Computed values

MnSiO3 [P21/c] by vdW-DF2 => formation energy from the elements -2.4 eV atom⁻¹; vs measured: MnSiO3 (rhodonite, P-1): formation enthalpy -1318 kJ/mol (298 K)
AuCuBr6 [R-3] by PBEsol => formation energy from the elements -0.2 eV atom⁻¹
Ti2GaLiO6 [R3, no. 146] by r2SCANh => formation energy from the elements -2.9 eV atom⁻¹
Sn2K2S3 [I213, no. 199] by r2SCAN+rVV10 => formation energy from the elements -0.9 eV atom⁻¹
ScMgCsSe2S [P21/m, no. 11] by r2SCAN+rVV10 => formation energy from the elements -1.8 eV atom⁻¹
Ga7P4As3 [R3m, no. 160] by PET-OMAD-S (machine-learned potential) => formation energy from the elements -0.4 eV atom⁻¹
MgRuBa2N [P4/mmm, no. 123] by SevenNet-0 (machine-learned potential) => formation energy from the elements -0.1 eV atom⁻¹
tetragonal CsAuI3 perovskite [I4/mmm] by vdW-DF-cx => formation energy from the elements -0.7 eV atom⁻¹
ZrPuNa2Te4 [P2/m, no. 10] by r2SCAN+rVV10 => formation energy from the elements -1.2 eV atom⁻¹
YTiGe [P4/nmm] by MACE-MPA-0 (machine-learned potential) => formation energy from the elements -0.7 eV atom⁻¹
Ga2YLaGe2 [P-3m1, no. 164] by BLYP (remark: doubtful: it includes the strain energy of another functional's geometry) => formation energy from the elements -0.5 eV atom⁻¹
Hg3Mg3S4Te2 [P3m1, no. 156] by HSE06 => formation energy from the elements -0.7 eV atom⁻¹
AlCuIrTi [F-43m, no. 216] by r2SCAN => formation energy from the elements -0.7 eV atom⁻¹
Tl3Ca4Li [R-3m, no. 166] by r2SCAN => formation energy from the elements -0.4 eV atom⁻¹
Sn2Ge2SeSTe2 [Pm], 1 + 1 superlattice by MACE-MPA-0 (machine-learned potential) => formation energy from the elements -0.3 eV atom⁻¹
ordered Cs2HgP0.5As0.5 [P-6m2, no. 187] by PBEsol => formation energy from the elements -0.2 eV atom⁻¹
rock-salt YSe [Fm-3m, no. 225] by rSCAN => formation energy from the elements -2.0 eV atom⁻¹
K3LiPa2Se6 [C2/m] by r2SCAN+rVV10 => formation energy from the elements -1.6 eV atom⁻¹
TiW2NbSi4 [Pmm2] by vdW-DF (remark: doubtful: it includes the strain energy of another functional's geometry) => formation energy from the elements -0.1 eV atom⁻¹
SnCs2ICl3 [I4mm, no. 107] by r2SCAN+rVV10 => formation energy from the elements -1.7 eV atom⁻¹
PdCoY3 [P21/m, no. 11] by r2SCAN => formation energy from the elements -0.4 eV atom⁻¹
CaCo2Si3 [I4/mmm] by r2SCAN => formation energy from the elements -0.4 eV atom⁻¹
wulfenite (MoPbO4) [I41/a, no. 88] by PBE+U => formation energy from the elements -1.9 eV atom⁻¹; vs measured: formation enthalpy -1051.9 kJ/mol (wulfenite, 298.15 K)
Ga4PdCo2Ir [C2/m, no. 12], C2/m order by r2SCAN => formation energy from the elements -0.3 eV atom⁻¹